{"formula": "Mo2RuAl4B2 (molybdenum ruthenium aluminum boride)", "sg": "Pmmn, No. 59", "xc": "r2SCAN", "volume of the conventional unit cell (Z = 2) [Å³]": 221.2}
{"formula": "Cs2ZrF4Br2", "sg": "P4/mmm, No. 123", "xc": "PET-MAD-S 1.6 (machine-learned potential)", "volume of the conventional unit cell [Å³]": 226.7, "number of formula units Z": 1, "volume per atom [Å³]": 25.19}
{"formula": "K3AlSb2 (potassium aluminum antimonide)", "sg": "Ibam, No. 72", "xc": "r2SCAN+rVV10", "volume of the conventional unit cell (24 atoms) [Å³]": 885.6}
{"formula": "AgAl2B6 (silver aluminum boride)", "sg": "P6/mmm, No. 191", "xc": "optB86b-vdW", "volume of the conventional unit cell [Å³]": 83.09, "number of formula units Z": 1}
{"formula": "PtRh5Al6", "sg": "Cmmm", "xc": "PBEsol", "volume of the conventional unit cell (Z = 2) [Å³]": 320.1}
{"formula": "Ca2SeS", "sg": "P4/mmm", "xc": "PBEsol", "volume of the conventional unit cell [Å³]": 95.10, "number of atoms in the cell": 4}
{"formula": "spinel MnRh2O4", "xc": "r2SCAN", "volume of the conventional unit cell [Å³]": 640.3, "number of formula units Z": 8}
{"formula": "GaAlBAs3", "sg": "Imm2", "xc": "LAK", "volume of the conventional unit cell (12 atoms) [Å³]": 244.1}